{"compound": "LaSiNbO₆", "space_group": "P3̄1c", "method": "DFT-r2SCAN", "cell volume [Å³]": 226.8, "number of formula units Z": 2, "volume per atom [Å³]": 12.60}
{"compound": "Cd₂InAsO₂", "space_group": "I4/mmm", "method": "DFT-PBEsol", "cell volume (Z = 2) [Å³]": 210.9, "volume per atom [Å³]": 17.58}
{"compound": "Nb2VMn6", "space_group": "P1", "method": "DFT-r2SCAN", "cell volume (Z = 2) [Å³]": 257.9, "volume per atom [Å³]": 14.33}
{"compound": "AgCu₃Al₃", "space_group": "I4mm", "method": "DFT-PBEsol", "cell volume (14 atoms) [Å³]": 191.0}
{"compound": "MgZn₂O₃", "space_group": "I4/mmm", "method": "DFT-r2SCAN", "cell volume [Å³]": 115.1, "number of atoms in the cell": 12}
{"compound": "Ir₃Pt", "space_group": "Pmmn", "method": "PET-OMAD-S (machine-learned potential)", "cell volume (Z = 2) [Å³]": 114.0}
{"compound": "Y₃MoO₆", "space_group": "R3̄", "method": "DFT-r2SCAN", "cell volume (hexagonal axes) [Å³]": 848.3, "number of formula units Z": 6, "volume per atom [Å³]": 14.14}
{"compound": "Hf₂Zn₂Sn", "space_group": "Cmmm", "method": "DFT-r2SCAN", "cell volume (Z = 2) [Å³]": 183.4, "volume per atom [Å³]": 18.34}
{"compound": "Mn₂Au₅", "space_group": "C2/m", "method": "DFT-PBEsol", "cell volume (Z = 2) [Å³]": 229.4, "volume per atom [Å³]": 16.39}
{"compound": "Sn₂ZrS₄Te₂", "space_group": "P3̄m1", "method": "rev-vdW-DF2", "cell volume [Å³]": 231.2, "number of atoms in the cell": 9}
{"compound": "Al₈BiAs₇", "space_group": "F4̄3m", "method": "r²SCAN+rVV10", "cell volume [Å³]": 1519, "number of atoms in the cell": 64}
{"compound": "ordered AcHg₀.₅Cd₀.₅Ga₃", "space_group": "P4̄m2", "method": "DFT-PBEsol", "cell volume (10 atoms) [Å³]": 219.8, "volume per atom [Å³]": 21.98}
{"compound": "SrPt3Cu2", "space_group": "P6/mmm", "method": "AM05", "cell volume (Z = 1) [Å³]": 102.3}
{"compound": "Hf₃V₂", "space_group": "P3m1", "method": "DFT-PBEsol", "cell volume [Å³]": 186.2, "number of atoms in the cell": 10}
{"compound": "Mn₃NiAs", "space_group": "P4/mmm", "method": "DFT-PBE", "remark": "not the ground state", "cell volume (Z = 1) [Å³]": 91.95}
{"compound": "Sr2Au2InGa5", "space_group": "C2", "method": "PET-OMat-S (machine-learned potential)", "cell volume [Å³]": 457.6, "number of atoms in the cell": 20, "volume per atom [Å³]": 22.88}
{"compound": "MoCo₅", "space_group": "P6̄2m", "method": "DFT-PBEsol", "cell volume [Å³]": 65.14, "number of formula units Z": 1}
{"compound": "ZnS", "space_group": "P3m1", "method": "Stillinger-Weber (force field)", "cell volume (16 atoms) [Å³]": 315.9, "volume per atom [Å³]": 19.75}
{"compound": "CuAl₄As₂", "space_group": "R3̄m", "method": "DFT-r2SCAN", "cell volume (hexagonal axes, Z = 3) [Å³]": 420.6}
{"compound": "PbSnS₂", "space_group": "R3̄m", "method": "PET-OMAD-S (machine-learned potential)", "cell volume (hexagonal axes, 12 atoms) [Å³]": 295.7, "volume per atom [Å³]": 24.64}
{"compound": "Hg4SeTe3", "space_group": "Pm", "method": "Stillinger-Weber (force field)", "cell volume [Å³]": 257.9, "number of formula units Z": 1}
{"compound": "La₃CrN₃", "space_group": "P6₃/m", "method": "DFT-r2SCAN", "cell volume [Å³]": 257.7, "number of formula units Z": 2}
{"compound": "Sr₂TaO₄", "space_group": "I4/mmm", "method": "SCAN+rVV10", "cell volume (Z = 2) [Å³]": 202.2, "volume per atom [Å³]": 14.44}
{"compound": "CsSO3Cl", "space_group": "P21/c", "method": "DFT-r2SCAN", "cell volume (24 atoms) [Å³]": 506.6}